Simulation summary

Crystal & Symmetry & Case & Theory & Result \\
\hline
LiSr$_3$Be$_3$(BO$_3$)$_3$F$_4$ & R3m, #160 & evaluated at temperature T = 300 K & r²SCAN & κ$_L$,a 1.9 W/mK; b-axis lattice thermal conductivity 1.9 W/mK; lattice thermal conductivity along the c axis 1.6 W/mK \\
DyNiSn & Pnma & - & r²SCAN & Dy 5d projected DOS at the Fermi level (states/eV per Dy atom) 0.56; Ni 3d projected DOS at the Fermi level (states/eV per Ni atom) 0.52; Sn 5s projected DOS at the Fermi level (states/eV per Sn atom) 0.022; Sn 5p projected DOS at the Fermi level (states/eV per Sn atom) 0.39 \\